Computed values

## boron nitride (BN) [#216], complex formed by a Mg atom occupying a B lattice site and a missing B atom (Mg$_{\mathrm{B}}$–v$_{\mathrm{B}}$)
HSE06 results
remark: Mg_B–v_B(+1) can rearrange into a lower defect; the host may rearrange around Mg_B–v_B(+1); Mg_B–v_B can rearrange into a lower defect
binding energy (positive if they attract) (Fermi level at the valence band's top): 1.09 eV

## hafnium silicate (HfSiO$_4$) [#141], complex formed by a P atom occupying a Si lattice site and a missing Hf atom (P$_{\mathrm{Si}}$–v$_{\mathrm{Hf}}$)
r²SCAN results
remark: P_Si–v_Hf can rearrange into a lower defect; v_Hf(-4) may not be converged
binding energy (positive if they attract) (P_Si(+1) + v_Hf(-4) → P_Si–v_Hf(-3)): 1.68 eV

## IGZO (InGaZnO$_4$) [#10], complex formed by a F atom occupying an O lattice site and a Hf atom occupying an In lattice site (F$_{\mathrm{O}}$–Hf$_{\mathrm{In}}$), an ordered alloy
PBE0 results
binding energy (positive if they attract) (F_O(+1) + Hf_In(+1) → F_O–Hf_In(+2)): -0.13 eV

## alpha-Al2O3 [R-3c], N on O's site next to Zn on Al's site
PBE0 results
remark: N_O–Zn_Al(+4) may not be converged
binding energy (positive if they attract) (N_O(+3) + Zn_Al(+1) → N_O–Zn_Al(+4)): 1.69 eV

## zinc-blende indium phosphide [#216], complex formed by an O atom occupying a P lattice site and a Se atom occupying a P lattice site (O$_{\mathrm{P}}$–Se$_{\mathrm{P}}$)
HSE06 results
remark: the host may rearrange around O_P–Se_P(0)
binding energy (positive if they attract) (O_P(0) + Se_P(+1) + e⁻ → O_P–Se_P(0)): 0.54 eV

## 2H-molybdenum disulfide [#194], complex formed by a F atom occupying a S lattice site and a Se atom occupying a S lattice site (F$_{\mathrm{S}}$–Se$_{\mathrm{S}}$)
HSE06 results
remark: F_S–Se_S(0) has its parts in two layers
binding energy (positive if they attract) (F_S(0) + Se_S(0) → F_S–Se_S(0)): 0.01 eV

## carbon (C) [#227], complex formed by N on a lattice site and S on a lattice site (N$_{\mathrm{C}}$–S$_{\mathrm{C}}$)
r²SCAN results
remark: N_C–S_C(-1) has rearranged away from the named sites
binding energy (positive if they attract) (N_C(-1) + S_C(0) → N_C–S_C(-1)): 3.24 eV

## diamond cubic silicon [#227], complex formed by C on a lattice site and In on a lattice site (C$_{\mathrm{Si}}$–In$_{\mathrm{Si}}$)
HSE06 results
binding energy (positive if they attract) (Fermi level at the valence band's top): 0.66 eV
binding energy (positive if they attract) (Fermi level at mid-gap): 0.69 eV
binding energy (positive if they attract) (Fermi level at the conduction band's bottom): 0.69 eV
binding energy (positive if they attract) (between neutral defects): 0.66 eV